Simulation summary

| Formula | Space group | Method | Result |
|---|---|---|---|
| monoclinic Zr2SiC3 | Cm, no. 8 | PET-OMat-S (machine-learned potential) | unit cell volume 148.6 Å³; number of formula units Z 2 |
| trigonal Nb2TaC3 | P-3m1, no. 164 | r2SCAN | unit cell volume 67.24 Å³; number of formula units Z 1; volume per atom 11.21 Å³ |